r²SCAN+D4 predicts that Ba2SrGa2 (P-3m1) has a unit cell volume of 189.1 Å³ and a number of formula units Z of 1. PBEsol gives ordered Mg0.5Zn0.5Se (Pmn2_1, orthorhombic) a cell volume V (8 atoms) of 193.8 Å³. PBEsol gives HgTm (Pm-3m, cubic) a volume of the conventional unit cell of 49.30 Å³ and a number of atoms in the cell of 2. SevenNet-0 (machine-learned potential) predicts that PdCuAu6Sc4 (I4mm, tetragonal) has a volume of the unit cell (24 atoms) of 436.8 Å³. HSE06 gives NbLaS4 (P2/c, monoclinic) a unit-cell volume (12 atoms) of 281.3 Å³. PBE0 gives PbLi2GeS4 (I-42m, tetragonal) a conventional cell volume of 332.8 Å³ and a number of formula units Z of 2. r²SCAN+rVV10 gives RuBaSb3 (I4mm, tetragonal) a unit-cell volume of 263.6 Å³ and a number of formula units Z of 2. LDA predicts that Ni5Cr3 (Cmmm, orthorhombic) (remark: doubtful) has a unit cell volume (Z = 2) of 165.6 Å³. r2SCAN predicts that CsMg4PAs2 (P4/mmm) has a unit cell volume (8 atoms) of 210.3 Å³. r2SCAN predicts that Bi3Pt2Mg (R3m, rhombohedral) has a unit-cell volume (hexagonal axes, Z = 3) of 442.3 Å³. HSE06 gives AgBi2Sc3Se8 (R3m, rhombohedral) a unit cell volume (hexagonal axes) of 1162 Å³, a number of formula units Z of 3 and a volume per atom of 27.66 Å³. PBE predicts that NiCo2Ir (Pmm2, orthorhombic) has a cell volume V of 47.93 Å³, a number of atoms in the cell of 4 and a volume per atom of 11.98 Å³.